First-principles data

formula  symmetry  functional  remark  result
Na₂Al₂SiGe  P4mm  PET-OMat-S (machine-learned potential)  -  unit cell volume (6 atoms) 128.1 Å³
c-boron monophosphide  -  PBE+SOC  -  unit cell volume (8 atoms) 93.97 Å³
In₄Ga₃P₇  R3m  GFN1-xTB (tight binding)  -  unit cell volume (hexagonal axes) 1026 Å³; number of atoms in the cell 42
rock-salt gadolinium mononitride  -  vdW-DF2  -  unit cell volume (Z = 4) 131.8 Å³
Sr₄BiSb  I4mm  PET-OMat-S (machine-learned potential)  -  unit cell volume 470.0 Å³; number of formula units Z 2
zinc-blende gallium(III) phosphide  F4̄3m  WC  -  unit cell volume (Z = 4) 164.8 Å³
calcite-type manganese(II) carbonate  -  PBEsol  -  unit cell volume (hexagonal axes, 30 atoms) 302.6 Å³; volume per atom 10.09 Å³
HfTiMo₂Si₄  Pmm2  r2SCAN  -  unit cell volume 124.6 Å³; number of formula units Z 1
LaBiO2I2  P4mm  r2SCAN+rVV10  -  unit cell volume 152.3 Å³; number of atoms in the cell 6; volume per atom 25.39 Å³
Sc₄InGeN₂  P6̄m2  r2SCAN  -  unit cell volume 129.8 Å³; number of formula units Z 1
Pb₅Ge₂S₅Se₂  R3m  AM05  -  unit cell volume (hexagonal axes, 42 atoms) 1033 Å³; volume per atom 24.59 Å³
InGaNAs  Pmm2  PBE  -  unit cell volume 77.72 Å³; number of formula units Z 1
tetradymite Bi₂Te₂S  -  r2SCAN+rVV10  -  unit cell volume (hexagonal axes, Z = 3) 478.9 Å³
Ag₂CuIn  Pmmm  PBEsol  -  unit cell volume (4 atoms) 65.71 Å³
CuCdInSe₃  I4̄2d  r2SCAN+rVV10  -  unit cell volume 1225 Å³; number of formula units Z 8; volume per atom 25.53 Å³
IrAl₆  I4/mmm  PBE  -  unit cell volume (14 atoms) 222.0 Å³
copper(II) molybdate-III  P1̄  PBEsol  not the ground state  unit cell volume (12 atoms) 131.8 Å³
LiBSe₂O₈  P4̄  r2SCAN  -  unit cell volume (12 atoms) 156.5 Å³
MnCoSe  F4̄3m  PBE  -  unit cell volume (Z = 4) 178.4 Å³; volume per atom 14.86 Å³
LuPb₃  Pmmn  r2SCAN  -  unit cell volume 226.7 Å³; number of formula units Z 2; volume per atom 28.34 Å³
Ca₄Ir₆O₁₉  I23  r2SCAN  -  unit cell volume 747.0 Å³; number of atoms in the cell 58
YCuSnS₃  Cmcm  r2SCAN  -  unit cell volume (Z = 4) 509.3 Å³; volume per atom 21.22 Å³
LiGeON  Pca2₁  r2SCAN+rVV10  -  unit cell volume 172.0 Å³; number of formula units Z 4
Fe₂Pd₃  R3̄m  r2SCAN  -  unit cell volume (hexagonal axes) 210.3 Å³; number of formula units Z 3; volume per atom 14.02 Å³
carborundum  Cmmm  GFN1-xTB (tight binding)  -  unit cell volume (Z = 4) 122.6 Å³
Cu₇Al  R3̄m  PBEsol  -  unit cell volume (hexagonal axes, 24 atoms) 283.6 Å³; volume per atom 11.82 Å³
SrCaSb  I4/mmm  PBEsol  -  unit cell volume (12 atoms) 400.0 Å³; volume per atom 33.33 Å³
Ga₆AsN₅  P31m  r2SCAN  -  unit cell volume (Z = 1) 155.1 Å³; volume per atom 12.92 Å³
Cs2YbBrCl3  Cmme  MACE-MPA-0 (machine-learned potential)  -  unit cell volume (28 atoms) 1091 Å³; volume per atom 38.95 Å³
YZrFe₄  F4̄3m  PBEsol  -  unit cell volume (24 atoms) 349.3 Å³; volume per atom 14.55 Å³
KScHg2F8  Cm  WC  -  unit cell volume (24 atoms) 491.5 Å³
Nb2CN  P4/mmm  PBE  -  unit cell volume (4 atoms) 44.07 Å³